First-principles data

Formula; Symmetry; Functional; Result
BaP; Fm-3m; r2SCAN; unit cell volume (Z = 4) 287.0 Å³
Pt3Rh2Se10; C2/m; r²SCAN+rVV10; "volume of the unit cell 600.9 Å³; number of formula units Z 2"
Ba2Ir12Si7; P-6; r2SCAN; volume of the unit cell (Z = 1) 329.5 Å³
CuFeBr4; Cmmm; PBEsol; "unit cell volume 288.3 Å³; number of formula units Z 2"
Co4Pd4PtCu4; I4/m; EAM (force field); volume of the unit cell (Z = 2) 334.9 Å³
RuCo4Cu4; I4/mmm; HSE06; "volume of the unit cell 222.3 Å³; number of formula units Z 2; volume per atom 12.35 Å³"
ordered Mg0.5Cd0.25Hg0.25Te0.5Se0.5; P1; r2SCAN; unit cell volume (8 atoms) 247.4 Å³
Sc3Zn2Ga; P4/mmm; SevenNet-l3i5 (machine-learned potential); "unit cell volume 112.6 Å³; number of atoms in the cell 6"
NbNi2; Immm; PBEsol; "conventional cell volume 75.74 Å³; number of atoms in the cell 6; volume per atom 12.62 Å³"
ordered In0.25Ga0.5Al0.25P; P3m1; PBEsol; "unit-cell volume 171.6 Å³; number of atoms in the cell 8"
ZnTi; P-6m2; PBEsol; unit cell volume (Z = 3) 93.10 Å³
GaCrMoTe4; P-1; r²SCAN+rVV10; volume of the unit cell (Z = 8) 1459 Å³
Ga4B3N6As; R3m; PBEsol; conventional cell volume (hexagonal axes, 42 atoms) 425.9 Å³
HfSiC2; R3m; r2SCAN; conventional cell volume (hexagonal axes, 12 atoms) 157.3 Å³
magnesium gallium oxide (MgGa2O4); Cmce; PBEsol; unit cell volume (Z = 4) 304.8 Å³
NbWAsP; Imm2; PBEsol; "volume of the conventional unit cell 125.4 Å³; number of formula units Z 2"